DFT results

| Compound | Symmetry | Method | Volume of the unit cell [Å³] | Number of atoms in the cell | Volume per atom [Å³] |
|---|---|---|---|---|---|
| hexagonal Pd6SiGe2 | No. 174 | PET-OMat-S (machine-learned potential) | 136.3 | 9 | 15.15 |